First-principles data

Compound  Symmetry  Method  Net moment [μB/atom]
Hf₃Sc₂Ge₄  P2₁/c  r2SCAN  0.00